First-principles data

Q: What does MACE-MPA-0+D3(BJ) (machine-learned potential) give for HfSnSe4 [Cm]?
A: The volume of the conventional unit cell (Z = 2) is 306.2 Å³.

Q: What does r2SCAN give for BaCuTeO6 [P-31m]?
A: The volume of the unit cell (Z = 2) is 276.6 Å³.

Task: estimate the revTPSS result for BIBO (bismuth triborate).
Answer: cell volume (Z = 2) 237.6 Å³

Task: estimate the r2SCAN result for Rb2WF8 [Imm2].
Answer: conventional cell volume 359.9 Å³ and number of formula units Z 2

Q: What does PBE give for WMo2 [P-3m1]?
A: The unit-cell volume is 47.78 Å³ and the number of formula units Z is 1.

Task: estimate the r2SCAN result for orthorhombic perovskite strontium hafnate [Pnma].
Answer: conventional cell volume (Z = 4) 273.0 Å³

Task: estimate the HSE06 result for ordered Hg0.5Zn0.5Te [I-42d].
Answer: unit-cell volume 510.7 Å³ and number of atoms in the cell 16

Q: What does r2SCAN give for CaLaSe2 [R-3m]?
A: The volume of the conventional unit cell (hexagonal axes, Z = 3) is 326.9 Å³.

Task: estimate the PBE+U result for V5Bi3O14 [Cm].
Answer: unit cell volume (44 atoms) 700.9 Å³

Task: estimate the PBE result for rocksalt indium nitride [Fm-3m].
Answer: volume of the unit cell (8 atoms) 105.8 Å³

Q: What does r2SCAN give for Pb3Be3S2Se4 [Cm]?
A: The unit cell volume is 603.6 Å³, the number of formula units Z is 2 and the volume per atom is 25.15 Å³.

Task: estimate the LDA result for MoNi2 [Fd-3m].
Answer: cell volume (24 atoms) 276.3 Å³